optB88-vdW run on H-phase Ti2AlN, Pt on the Al site (Pt(Al)), with 25% platinum finished: density of states within about 0.4 eV of the Fermi level = 0.523 states/eV per atom
GAM run on BaPtN [P42/mmc] finished: density of states within about 0.4 eV of the Fermi level = 0.351 states/eV per atom
r2SCAN+SOC run on La3GeSe2 [Immm] finished: density of states within about 0.4 eV of the Fermi level = 0.351 states/eV per atom
BEEF-vdW run on TiPt4Se10 [P-3m1], Bi substituting for Pt (site 1 of 2), 1 in 12 finished: density of states within about 0.4 eV of the Fermi level = 0.289 states/eV per atom
r2SCAN+SOC run on Mg3La3PdAu2 [P31m] finished: density of states within about 0.4 eV of the Fermi level = 0.776 states/eV per atom
DFT-r2SCAN run on CrB-type TaB, Hf on the Ta site (Hf(Ta)), 1 of 14 replaced finished: density of states within about 0.4 eV of the Fermi level = 0.181 states/eV per atom
DFT-HSE06 run on NiZnGa [Pmmm], neutral Ni vacancy (V(Ni)), 36 atoms/cell finished: density of states within about 0.4 eV of the Fermi level = 0.284 states/eV per atom
DFT-r2SCAN run on ZrNbCAs [P-3m1], +2.4% (10-10) biaxial strain, out-of-plane dimension fixed finished: density of states within about 0.4 eV of the Fermi level = 0.377 states/eV per atom, energy relative to the unstrained cell = 23.93 meV/atom, mean in-plane stress, positive in tension = 9.792 GPa
DFT-PBEsol run on SrMn7O12 [Im-3], -2% biaxial strain in the (001) plane (remark: doubtful: two programs disagree under PBEsol) finished: density of states within about 0.4 eV of the Fermi level = 0.386 states/eV per atom
MS-PBEl run on LaScC [Pmmn], Ba substituting for La, 1 in 12 finished: density of states within about 0.4 eV of the Fermi level = 0.831 states/eV per atom
DFT-HSE06 run on ScRuGa3 [Pm-3m], Zn on the Ga site (Zn(Ga)) (14-fold site), 1 of 18 replaced finished: density of states within about 0.4 eV of the Fermi level = 0.282 states/eV per atom
r2SCAN+SOC run on V-phase Sc2AlSi2, Ge on the Al site (Ge(Al)), 1 of 6 replaced finished: density of states within about 0.4 eV of the Fermi level = 0.397 states/eV per atom
DFT-r2SCAN run on LaYBi [P4/nmm], neutral La vacancy (V(La)), 24 atoms/cell finished: density of states within about 0.4 eV of the Fermi level = 0.961 states/eV per atom
WC run on Zr6FeCd5 [Immm], pressurized to 6 GPa finished: density of states within about 0.4 eV of the Fermi level = 0.768 states/eV per atom
DFT-r2SCAN run on Ti2SiCrC4 [P3m1], keeping the Ti2SiMoC4 lattice finished: density of states within about 0.4 eV of the Fermi level = 0.174 states/eV per atom, spin polarisation near the Fermi level = 72.72 %, largest spin moment on one atom = 2.305 μB
MVS run on ZrNb3V8 [P3m1], neutral Nb-on-vanadium antisite defect (Nb(V)) (site 1 of 4), 36 atoms/cell finished: density of states within about 0.4 eV of the Fermi level = 1.175 states/eV per atom